Simulation summary

1. rhombohedral ScIn2AlO6 (R3): PBE conventional cell volume (hexagonal axes, 30 atoms) 350.8 Å³, volume per atom 11.69 Å³
2. Heusler LiNi2Sn: r2SCAN volume of the unit cell 209.8 Å³, number of formula units Z 4